r2SCAN with HSE06 band edges predicts that F_O in O3-RhNaO2 has a number of unpaired electrons per defect of charge +1 of 0.00, a number of unpaired electrons per defect of charge 0 of 1 and a number of unpaired electrons per defect of charge -1 of 0.00.